orthorhombic BaCuAsS3 [Pbam]
functional: r2SCAN
energy above hull: 0.0 meV/atom
cohesive energy: 3.98 eV/atom
density: 4.15 g/cm³

CaBi4O9 [P2/c]
functional: r2SCAN
energy above hull: 26 meV/atom
cohesive energy: 4.04 eV/atom
density: 8.23 g/cm³
formation energy with spin-orbit coupling: -1.276 eV/atom

monoclinic CuSeO3 (copper selenite) [C2/m]
functional: r2SCAN+U+rVV10
energy above hull: 27 meV/atom
density: 4.59 g/cm³

hexagonal BaCdPoO [P63mc]
functional: r2SCAN+rVV10
energy above hull: 0.0 meV/atom
cohesive energy: 3.84 eV/atom
density: 6.79 g/cm³
formation energy with spin-orbit coupling: -1.580 eV/atom

Cs2OsBr6 [Fm-3m]
functional: r2SCAN+rVV10
energy above hull: 0.0 meV/atom
cohesive energy: 3.26 eV/atom
density: 5.25 g/cm³

triclinic C13H17N5OS2Zn [P-1]
functional: r2SCAN+rVV10
energy above hull: 204 meV/atom
cohesive energy: 4.61 eV/atom
density: 1.62 g/cm³

hexagonal LaMg3Bi3 [P63/m]
functional: r2SCAN+rVV10
energy above hull: 116 meV/atom
cohesive energy: 2.96 eV/atom
density: 5.32 g/cm³
formation energy with spin-orbit coupling: -0.468 eV/atom

tetragonal La2ZrN2Se2 [I4/mmm]
functional: r2SCAN
energy above hull: 39 meV/atom
cohesive energy: 6.07 eV/atom
density: 6.46 g/cm³

tetragonal Rb3Pd2Br7 [I4/mmm]
functional: r2SCAN+rVV10
energy above hull: 0.0 meV/atom
cohesive energy: 3.04 eV/atom
density: 4.67 g/cm³

hexagonal WMoSe4 [P-6m2]
functional: r2SCAN+rVV10
energy above hull: 1 meV/atom
cohesive energy: 4.89 eV/atom
density: 7.98 g/cm³
formation energy with spin-orbit coupling: -0.671 eV/atom

triclinic PbBiF5 [P1]
functional: r2SCAN
energy above hull: 53 meV/atom
cohesive energy: 3.91 eV/atom
density: 8.17 g/cm³
formation energy with spin-orbit coupling: -2.417 eV/atom

tetragonal CaEuH2I2 [P4mm]
functional: r2SCAN+rVV10
energy above hull: 4 meV/atom
cohesive energy: 3.35 eV/atom
density: 5.13 g/cm³
formation energy with spin-orbit coupling: -1.311 eV/atom

tetragonal Rb4AgCu3F12 [I4/mmm]
functional: r2SCAN
energy above hull: 5 meV/atom
cohesive energy: 3.72 eV/atom
density: 4.95 g/cm³

rhombohedral Ba2SeS [R3m]
functional: r2SCAN+rVV10
energy above hull: 79 meV/atom
cohesive energy: 4.90 eV/atom
density: 4.68 g/cm³

monoclinic KFe2Br8 [C2/m]
functional: r2SCAN+U+rVV10
energy above hull: 115 meV/atom
density: 3.27 g/cm³

monoclinic C5H6N2O3 [P21/c]
functional: r2SCAN+rVV10
energy above hull: 264 meV/atom
cohesive energy: 4.80 eV/atom
density: 1.63 g/cm³